Computed values

HSE06 predicts that MgTaNbO4 (Pmma) has a calculated smallest direct gap of 2.20 eV, a volumetric mass density of 7.77 g/cm³ and an E_hull (compound itself excluded from the hull) of 35 meV atom⁻¹.
r2SCAN gives CoRh2 (P4/nmm) a real part of the dielectric function at 633 nm of -25 and a dielectric loss factor ε″ at 633 nm wavelength of 30.
SevenNet-l3i5 (machine-learned potential) predicts that Al5Sb3Se3 (Pmm2) has a G_VRH of 14.61 GPa, a Young's modulus E in the Hill approximation of 38.06 GPa, a ν_VRH of 0.303, a speed of sound (longitudinal, polycrystalline) of 3.696 km s⁻¹, a shear sound speed (polycrystalline) of 1.966 km s⁻¹ and a Debye temperature derived from elastic moduli of 211.8 K.
r2SCAN gives the (211) Zr4IrCu surface (I422) a H adsorption energy (r2SCAN) of -1.162 eV.
r²SCAN+rVV10 with HSE06 band edges gives a Eu-for-Bi substitution (Eu_Bi) in Bi2TeS2 (R3m) (Wyckoff 3a (0, 0, 0.21), at the chemical potential limit that most favors the defect) a defect formation energy at mid-gap of 0.40 eV.
r2SCAN gives SrMg2Cu (Cmcm) a single-crystal elastic constant C44 of 17.3 GPa, a single-crystal elastic constant C55 of 34.0 GPa and a single-crystal elastic constant C66 of 25.5 GPa.
HSE06 gives Li3IrH4 (Cmcm) a calculated bandgap of 0.7 eV.
r²SCAN with HSE06 band edges gives a Si monovacancy (V_Si) in La2Ti2SiO9 (C2/m) a (+3/+2) level relative to the valence band maximum of 0.94 eV, a (+3/+2) level's depth below the conduction band minimum of 3.31 eV, a (+2/+1) level relative to the valence band maximum of 1.38 eV and a (+2/+1) level's depth below the conduction band minimum of 2.88 eV.
HSE06 gives Ag2SiP2 (I-42d) a calculated smallest direct gap of 0.70 eV, a volumetric mass density of 5.52 g/cm³ and an E_hull (compound itself excluded from the hull) of -33 meV atom⁻¹.
r²SCAN+rVV10 gives CsTlI2Br6 (P-1) an average atomic basin volume of cesium from Bader analysis of 39.5 Å³, an average atomic basin volume of thallium from Bader analysis of 20.4 Å³, an average atomic basin volume of iodine from Bader analysis of 43.9 Å³ and an average atomic basin volume of bromine from Bader analysis of 38.9 Å³.
r2SCAN predicts that ScRuAl (I4mm) has an atomic volume of 16 Å^3/atom.
r2SCAN gives Ba2YbAg5S6 (C2/m) a density of states at the Fermi level with spin-orbit coupling of 0.46 per eV per atom.
M06-2X predicts that Mg6STe5 (P3m1) has a calculated lowest direct bandgap of 4.747 eV and a median optical excitation energy of 8.098 eV.
r2SCAN gives crystalline HfWN2 on amorphous HfO2 with 7 O/nm² between them (remark: a learned potential made the glass) a vacuum work function of the separated metal slab of 5.686 eV.
r²SCAN+rVV10 gives BaSrCdBiSb (Cmc21) a hull distance of 50 meV atom⁻¹, a cohesion energy of 3.13 eV per atom, a volumetric mass density of 6.04 g/cm³ and a formation energy with SOC of -0.957 eV per atom.
r2SCAN gives a neutral Ga monovacancy (v_Ga) in GaVO4 (gallium vanadate) (C2/m) (Ga-rich) an unrelaxed defect formation energy of 10.88 eV and a net magnetic moment change Δμ of 1 μ_B.